NbAu in No. 67 was studied in WC, where its conventional cell volume equals 139.0 Å³ and its number of atoms in the cell equals 8.
Ti2MoSi in No. 40 was studied in r2SCAN, where its conventional cell volume (Z = 4) equals 239.7 Å³ and its volume per atom equals 14.98 Å³.
Sr2ScPaO6 in No. 14 was studied in r2SCAN, where its conventional cell volume (Z = 2) equals 291.2 Å³ and its volume per atom equals 14.56 Å³.
BaPdPuSe3 in No. 63 was studied in r2SCAN+rVV10, where its conventional cell volume (Z = 4) equals 619.7 Å³.
Within rVV10, InSeH in No. 1 is found to have a conventional cell volume (Z = 2) of 150.2 Å³.
Within HSE06, CaRuO4 in No. 88 is found to have a conventional cell volume of 313.7 Å³, a number of formula units Z of 4 and a volume per atom of 13.07 Å³.
Within SevenNet-l3i5 (machine-learned potential), Mg10AlAs in Amm2 is found to have a conventional cell volume (Z = 2) of 522.3 Å³ and a volume per atom of 21.76 Å³.
Within r2SCAN, Ga4Cr2O9 in No. 165 is found to have a conventional cell volume of 290.1 Å³, a number of atoms in the cell of 30 and a volume per atom of 9.670 Å³.
Within PBEsol, Hf3Ti3Al2 in No. 25 is found to have a conventional cell volume of 145.4 Å³, a number of formula units Z of 1 and a volume per atom of 18.18 Å³.
CeIrSi3 in No. 107 was studied in MACE-MPA-0 (machine-learned potential), where its conventional cell volume (10 atoms) equals 176.4 Å³.
beta-In2Se3 in R-3m was studied in PBE+D3(BJ), where its conventional cell volume (hexagonal axes, 15 atoms) equals 373.7 Å³.
MgHfZnGa in No. 47 was studied in PET-OMat-S (machine-learned potential), where its conventional cell volume (4 atoms) equals 71.03 Å³.
InP in No. 187 was studied in GFN1-xTB (tight binding), where its conventional cell volume (Z = 1) equals 41.44 Å³.
Within r2SCAN, MnFeNi2B4 in Pm is found to have a conventional cell volume of 64.48 Å³ and a number of atoms in the cell of 8.
Within HSE06, PdIn in No. 62 is found to have a conventional cell volume (8 atoms) of 145.0 Å³.
NaNbS2 in No. 194 was studied in LDA, where its conventional cell volume equals 136.0 Å³ and its number of atoms in the cell equals 8.